First-principles data

When orthorhombic AlPt$_4$La (#65) is calculated with r²SCAN, the unit-cell volume is 219.8 Å³ and the number of atoms in the cell is 12.